Simulation summary

At the DFT (LDA) level, Pb4GeTe5 [Immm, #71] shows a computed smallest direct gap of 0.573 eV.

According to hybrid DFT (HSE06), AgH2PO4 [Fdd2, #43] has a computed smallest direct gap of 4.996 eV.

According to rev-vdW-DF2, ZnGa2SiP4 [I-42m, #121] has a computed smallest direct gap of 1.504 eV.

At the RS-DDH level, Sr5MgO6 [C2/m, #12] (+2% biaxial strain parallel to (100)) shows a computed smallest direct gap of 5.765 eV.

According to DFT (r2SCAN), Au2ZnSiS3Se [Cm, #8] has a computed smallest direct gap of 1.654 eV.

According to DFT-PBEsol, CsAgMgTe2 [I-4m2] (on the lattice of CsAgCdTe2) has a computed smallest direct gap of 1.654 eV.

According to evGW0@PBEsol, RbScO2 [I-42d] has a computed smallest direct gap of 5.308 eV.

At the DFT (r2SCAN) level, MgCdHg2Te4 [P3m1, #156] shows a computed smallest direct gap of 0.227 eV.

According to hybrid DFT (HSE06), Mg2Cd3Se3Te2 [R3m, #160] (-1.2% uniaxial deformation along [0001]) has a computed smallest direct gap of 1.286 eV, an energy relative to the unstrained cell of 0.785 meV/atom and a uniaxial stress, positive in tension of -0.680 GPa.

According to HSE06+D3, CO2-I (at p = 4 GPa) has a computed smallest direct gap of 8.951 eV.

According to GW (G0W0@r2SCAN), Rb4NaH5 [R-3m, #166] has a computed smallest direct gap of 5.359 eV.

At the DD-RSH-CAM level, Rb2TeCl4Br2 [I4/mmm, #139] (cell parameters taken from Cs2TeCl4Br2) shows a computed smallest direct gap of 4.678 eV.